We ran DFT-r2SCAN on tetragonal YRhCu2 (space group I4/mmm, #139) and found that its CIE 1976 lightness is 76, its CIELAB red-green coordinate a* is 1, its CIELAB b* is 2 and its CIELAB chroma is 2.
When monoclinic Sc4NiPt5 (space group C2/m, #12) is calculated with DFT-r2SCAN, the CIE 1976 lightness is 77, the CIELAB red-green coordinate a* is 0.00, the CIELAB b* is 1 and the CIELAB chroma is 1.
We ran DFT-r2SCAN on orthorhombic Ba2CuSn3 (space group Fmmm, #69) and found that its CIE 1976 lightness is 73, its CIELAB red-green coordinate a* is 3, its CIELAB b* is 4 and its CIELAB chroma is 4.
We ran DFT-r2SCAN on hexagonal Cu6GaGe (space group P-6m2, #187) and found that its CIE 1976 lightness is 83, its CIELAB red-green coordinate a* is -8, its CIELAB b* is 7 and its CIELAB chroma is 10.
When ZrCoAl4 (space group Pmma) is calculated with DFT-r2SCAN, the CIE 1976 lightness is 77, the CIELAB red-green coordinate a* is 3, the CIELAB b* is 2 and the CIELAB chroma is 4.
When orthorhombic Ba3Al2Si3 (space group Cmcm, #63) is calculated with DFT-r2SCAN, the CIE 1976 lightness is 74, the CIELAB red-green coordinate a* is 1, the CIELAB b* is -2 and the CIELAB chroma is 2.
We ran DFT-r2SCAN on monoclinic CaPdZn11 (space group C2/m, #12) and found that its CIE 1976 lightness is 87, its CIELAB red-green coordinate a* is 2, its CIELAB b* is 3 and its CIELAB chroma is 3.
When monoclinic Pd6AuBi2 (space group C2/m, #12) is calculated with DFT-r2SCAN, the CIE 1976 lightness is 79, the CIELAB red-green coordinate a* is 2, the CIELAB b* is 2 and the CIELAB chroma is 3.